* CsHoSe2 (#166): PET-OMat-S+D3(BJ) (machine-learned potential) volume 31 Å^3/atom
* IrCuCa3O6 (#15): HSE06 size of the largest magnetic moment inside any copper atomic sphere 0.70 Bohr magnetons, size of the largest magnetic moment inside any iridium atomic sphere 0.50 Bohr magnetons, size of the largest magnetic moment inside any oxygen atomic sphere 0.11 Bohr magnetons
* In2Ag2Te3Se (#5): r2SCAN + spin-orbit coupling valence-band split-off energy 0.54 eV, VB spin splitting 6 meV, valence-band linear Rashba/Dresselhaus spin-splitting coefficient 0.52 eV Å, magnitude of the conduction-band spin splitting 7 meV, linear spin-splitting coefficient of the conduction band 0.69 eV Å
* Nb2Mg2O7 (#12), p-type carriers: r2SCAN + spin-orbit coupling maximum S²σ/τ at 300 K for abs(S) ≥ 100 μV/K 8.2 ×10¹⁰ W/(m K² s)
* CuNH3Cl (#199): r2SCAN+rVV10 principal component of the electric field gradient at the copper site -11.1 ×10²¹ V/m², Cu quadrupolar asymmetry parameter η_Q 0.00, Cu quadrupolar coupling constant C_Q (absolute value) 58.9 MHz, Cu NQR frequency ν_NQR (highest line) 29.4 MHz, principal component of the electric field gradient at the nitrogen site -4.42 ×10²¹ V/m², N quadrupolar asymmetry parameter η_Q 0.00
* Fe3YSi2 (#194): r²SCAN Y-4d N(E_F) per eV per Y atom 0.47, Fe-3d N(E_F) per eV per Fe atom 0.53, Si-3p N(E_F) per eV per Si atom 0.20
* C16H8Cl2N6NiO4 (#2): HSE06 theoretical band gap of the monolayer 1.82 eV
* Fe2LaSiN (#63): r²SCAN elastic stiffness C11 207 GPa, elastic stiffness C12 85.4 GPa, elastic stiffness C13 93.4 GPa, elastic stiffness C22 274 GPa, elastic stiffness C23 51.2 GPa, elastic stiffness C33 229 GPa
* BiIn2LaTe4 (#10), +2.4% equibiaxial strain in (001): r²SCAN lowest zone-centre optic mode frequency (negative when imaginary) -25.90 1/cm
* Zn4CdSe2Te3 (#160), +2% uniaxial strain parallel to [1-100]: PET-OMat-S (machine-learned potential) lowest zone-centre optic mode frequency (negative when imaginary) 27.12 1/cm
* SnRbF3 (#59): r2SCAN+rVV10 shifted to the HSE06 gap long-wavelength index of refraction 1.64, high-frequency dielectric constant 2.69, refractive index at a wavelength of 589 nm 1.68, birefringence in the long-wavelength limit 0.088, Δn(589 nm) 0.117, Abbe number 22
* SmCrO3 (Pnma): r2SCANh (remark: 4f levels left out) E_g (r2SCANh) 3.87 eV, difference between the direct and fundamental band gaps (r2SCANh) 0.06 eV
* La2MgRh3Ga4 (P-4m2): r²SCAN ΔE_f -0.7 eV/atom
* SnFe5 (#12): r2SCAN + spin-orbit coupling Sn orbital moment for magnetization along the b axis 0.003 Bohr magnetons
* cadmium pyroborate (Cd2B2O5) (#2), C(O), Wyckoff site 2i, x = 0.27, y = 0.7, z = 0.06: HSE06 (+1/+2) defect level above the top of the valence band 1.13 eV, (+1/+2) defect level below the bottom of the conduction band 3.23 eV, (0/+1) defect level above the top of the valence band 2.02 eV, (0/+1) defect level below the bottom of the conduction band 2.34 eV, (-1/0) defect level above the top of the valence band 2.66 eV, (-1/0) defect level below the bottom of the conduction band 1.70 eV
* RbKCdTe (F-43m): MGGAC theoretical bandgap energy 2.0 eV
* Pd2Zr2Sc (#127): r²SCAN CIELAB lightness 80, color coordinate a* 0.00, b* 14, CIE 1976 a,b chroma 14
* Ba5GaSi2 (I4/mcm): r²SCAN average QTAIM charge of Ba 1.03 e, average QTAIM charge of Ga -1.91 e, average QTAIM charge of Si -1.61 e
* zinc telluride (ZnTe) (#216), migration of the P(Te)–V(Te) pair, zinc-blende, -1 charge state: HSE06 migration barrier for 3D percolation 2.54 eV, peak energy of the highest guest-atom jump 2.54 eV
* 2H-NbLiSe2(0001) slab: r2SCAN+rVV10 γ_surf 0.7 J/m²
* RuFeO4(001) slab (#14), terminated by 2 O over FeRu: r²SCAN energy of occupied surface states above the valence band maximum 0.23 eV, average surface stress (f_xx + f_yy)/2 (positive in tension) 1.2 N/m
* SnCuMgS4 (#74), Bi(Mg), substituted fraction x = 1/4: HSE12 density of states within about 0.4 eV of the Fermi energy 0.317 states/eV per atom
* amorphous Al-Hf-La-O-N (cation ratio Al:Hf:La = 67:17:16, N/(N+O) = 0.42): r2SCAN+rVV10 (remark: a learned potential made the glass) electronic dielectric constant 4.20, total static dielectric constant 15.8
* Sc4Sb2AsSe (#10): r²SCAN 3d orbital population per Sc atom (occupied states) 1.8, centre of gravity of the occupied Sc 3d states with respect to the Fermi energy -2.87 eV, 5s orbital population per Sb atom (occupied states) 1.6, centre of gravity of the occupied Sb 5s states with respect to the Fermi energy -9.78 eV, 5p orbital population per Sb atom (occupied states) 4.0, centre of gravity of the occupied Sb 5p states with respect to the Fermi energy -2.86 eV
* Ru5W (#189): HSE06 density of states within about 0.2 eV of the Fermi energy 0.603 states/eV per atom
* Au2Ag3Sr3 (#63): r²SCAN (remark: metallic, and in good metals electrons carry most of the heat) K/G 2.19, speed of sound (longitudinal) 2.84 km s⁻¹, transverse wave speed c_T 1.51 km s⁻¹, Debye-averaged speed of sound 1.69 km s⁻¹, Θ_D 168 K, minimal lattice thermal conductivity (k_min) 0.36 W/(m K)
* PZT 20/80 (Pb5ZrTi4O15) (#35), Al(Zr), growth conditions most conducive to defect formation: r2SCAN with HSE06 band edges (remark: further charges may be stable) defect formation energy with E_F halfway between the VBM and CBM 0.12 eV
* Sb2Se (#10): r2SCAN+rVV10 Im ε_inter at ħω = 0.5 eV 121, Im ε_inter at ħω = 0.75 eV 80, Im ε_inter at ħω = 1 eV 54, Im ε_inter at ħω = 1.25 eV 48, Im ε_inter at ħω = 1.5 eV 35, Im ε_inter at ħω = 2 eV 18
* ZnCuPdTi (#216): r²SCAN Im ε_inter at ħω = 3 eV 15, Im ε_inter at ħω = 5 eV 7.5
* CdHgO2(10-14) slab (#166), terminated by O over HgCd: r²SCAN energy of occupied surface states above the valence band maximum 0.54 eV, average surface stress (f_xx + f_yy)/2 (positive in tension) 0.0 N/m
* NpNaKSe3 (#11): r2SCAN+rVV10 modulus of the Np atomic spin moment with SO coupling 2.83 Bohr magnetons
* ScCuAgCl6 (#15): r2SCAN+U energy above the convex hull 24 meV per atom, crystal density 3.41 g/cc